beta-silver metavanadate (Cm), point defect C_O, site 2a at 0.43 0 0.85 by DD-RSH-CAM => (+3/+4) transition level below the conduction band 3.49 eV
ThN(100) deposited on Cu3NbSe4(100) by r2SCAN+rVV10 => shortest nearest-neighbor distance across the interface 1.90 Å
Zr2TiGa2 (P4/mbm) by r²SCAN (remark: metallic, and in good metals electrons carry most of the heat) => B/G 1.51, P-wave velocity V_P 5.89 km/s, transverse sound velocity 3.49 km/s, mean sound velocity v_m 3.87 km/s, Debye temperature (Θ_D) 431 K, glass limit of κ_lat 1.0 W/(m·K)
monoclinic P2Se (P2_1/m), at 300 K by r2SCAN+rVV10 => a-axis κ_ph within one 100 nm crystallite 3.0 W/(m·K), lattice thermal conductivity κ_L of an individual 100 nm crystallite along the b axis 14 W/(m·K), intragrain lattice thermal conductivity along c for a grain size of 100 nm 0.90 W/(m·K)
AgInW2O8 (P2/c), at 300 K by r²SCAN => median MFP of heat-carrying phonons 9.9 nm, median group velocity v_g of the heat carriers 1.8 km/s, median relaxation time of heat-carrying phonons 5.5 ps
Rb2YScSe4 (P2/m) by r2SCAN+rVV10 => E_above_hull 10 meV per atom, cohesive energy of the solid 4.57 eV/atom, calculated density 4.49 g/cm³
MgFe4(PO4)4 (P-1) by HSE => largest magnitude of the magnetisation integrated over one Fe-centred atomic sphere 3.91 μB, largest magnitude of the magnetisation integrated over one O-centred atomic sphere 0.11 μB
monoclinic BiCrBO5 (C2/c) by r2SCAN+U => magnitude of the Cr spin magnetic moment with spin-orbit coupling 1.84 μB, net spin magnetisation including spin-orbit coupling 2.00 μB per formula unit
tetragonal RuPd3Pt4 (I4/mmm) by r²SCAN => largest magnetic moment from the spin density integrated over an atomic sphere 1.81 μB
orthorhombic HfTi2Ga (Pmmm) by GAM => frequency of the lowest Γ-point optical mode (negative values denote imaginary frequencies) 127.6 cm-1
rhombohedral Sr2Zr7O16 (R-3) by r²SCAN => calculated density 5.57 g/cm³, decomposition energy ΔE_d (compound minus competing phases) -5 meV per atom, cohesive energy of the solid 7.24 eV/atom
orthorhombic NiPt (Pmmn) by r²SCAN => interband ε_2 at 0.5 eV 65, interband ε_2 at 0.75 eV 50, interband ε_2 at 1 eV 44, interband ε_2 at 1.25 eV 39, interband ε_2 at 1.5 eV 34, interband ε_2 at 2 eV 24
orthorhombic SrPdSn4 (Cmcm) by r²SCAN => partial DOS of Sr 4d states at E_F per eV and Sr atom 0.29, partial DOS of Pd 4d states at E_F per eV and Pd atom 0.23, partial DOS of Sn 5s states at E_F per eV and Sn atom 0.095, partial DOS of Sn 5p states at E_F per eV and Sn atom 0.43
LaP2 (Cc) by HSE06+SOC => equilibrium electron-hole pair density of the undoped crystal at 600 K 2.8e+15 per cm³, equilibrium electron-hole pair density of the undoped crystal at 900 K 2e+17 per cm³
tetragonal BaYCuFeO5 (P4mm), at 300 K by r2SCAN+U => third- to second-order force ratio F_3/F_2 in percent at classical thermal displacements 18, four-phonon percentage of the total scattering rate of heat-carrying phonons 6, Wigner coherence term as a percentage of total κ_L 7
SrLa4Te5 (I4/mmm) by r2SCAN+rVV10 => interband ε_2 at 3 eV 1.6, interband ε_2 at 5 eV 8.8
YAgW2O8 (C2/m), (010) surface, ending in Y over 2 O and W by r²SCAN => height of occupied surface states above the valence-band maximum (VBM) 0.21 eV, energy of the lowest unoccupied surface state below the CBM 0.17 eV, mean in-plane tensile surface stress -0.1 N/m
triclinic ordered Ba2.5Ca1.5Cd (P1) by HSE => mean density of states in a window of roughly ±0.4 eV centred on E_F 1.027 states/eV per atom, Hill shear modulus 6.75 GPa, Hill-averaged Young's modulus 17.07 GPa, Γ-point frequency of the computational cell's topmost phonon branch 119.9 cm-1, ΔH_mix relative to Ca4Cd (I4/m) and Ba4Cd (I4/m) 26.95 meV per atom, Poisson's ratio from the Hill-averaged bulk and shear moduli 0.264
zinc-blende gallium phosphide (F-43m), Mg_Ga-Mg_Ga pair by HSE => binding energy of the complex ((Mg_Ga-Mg_Ga)^-1 from Mg_Ga^-1 + Mg_Ga^-1 + h⁺, isolated defects minus complex) 0.03 eV, binding energy of the complex ((Mg_Ga-Mg_Ga)^-2 from Mg_Ga^-1 + Mg_Ga^-1, isolated defects minus complex) -0.34 eV
tetragonal CaCoSb2 (P4/nmm), at 6 GPa by r²SCAN => volume 21.3 Å³/atom
orthorhombic Ti2VO6 (Pnnm) by r2SCAN+U => principal component of the electric field gradient at the titanium site -2.52 ×10²¹ V/m², η of the EFG at Ti 0.05, abs(C_Q) for Ti 15.1 MHz, highest-frequency Ti NQR line 3.23 MHz, principal component of the electric field gradient at the vanadium site -1.60 ×10²¹ V/m², η of the EFG at V 0.22
Rb2PbW3O12 (R-3m) by r²SCAN => principal component of the electric field gradient at the tungsten site -22.0 ×10²¹ V/m², η of the EFG at W 0.39
3C-silicon carbide (F-43m), V_C-N_C pair by HSE => (-1/0) acceptor level above the valence band 2.16 eV, (-1/0) acceptor level below the conduction band 0.07 eV
monoclinic PuNb2O8 (C2/m) by r2SCAN shifted to the HSE06 gap => direct absorption edge (α = 1 μm⁻¹) 3.38 eV, calculated absorption onset relative to the band gap 0.17 eV, direct absorption edge (α = 10 μm⁻¹) 4.38 eV, optical absorption coefficient for vertical transitions at a wavelength of 589 nm 0.00 per μm, ideal solar cell efficiency η (thickness L = 0.5 μm, direct absorption) 1.4 %
SrPdP2 (Cmcm) by r²SCAN => principal component of the electric field gradient at the strontium site -1.12 ×10²¹ V/m², η of the EFG at Sr 0.52, abs(C_Q) for Sr 8.25 MHz, highest-frequency Sr NQR line 1.34 MHz
orthorhombic Ba3NiPd5 (Imm2) by GGA-PBEsol => magnetic moment 0.00 μ_B/atom
triclinic Sr4CuMn2O9 (P1) by r2SCAN+U+rVV10 => K_0 118 GPa
cubic TiOs2Sn (Fm-3m), on the lattice of TiOs2Ge by GGA-PBEsol => frequency of the lowest Γ-point optical mode (negative values denote imaginary frequencies) 210.4 cm-1
orthorhombic In3AlN3Sb (Pmm2) by r²SCAN => calculated density 6.176 g/cm³, mean distance to the closest neighbouring atom 2.140 Å, a-axis length 3.677 Å, length of lattice vector b 7.262 Å, unit-cell parameter c 5.389 Å, N-site bond length averaged over the 4 nearest neighbours 2.178 Å
monoclinic Ba4Au2O (P2_1/m) by r²SCAN => density of states at the Fermi level with spin-orbit coupling 0.47 per eV per atom
cubic MgBe31C16 (I-43m) by r2SCAN+rVV10 => magnetic moment 0.00 μ_B/atom
Eu4BiI5 (C2/m) by r2SCAN+rVV10 shifted to the HSE06 gap => RI (λ = 589 nm, ⊥ ab plane) 2.30, refractive index for 589 nm light polarised parallel to the b-axis 2.36, refractive index n_a at 589 nm 2.55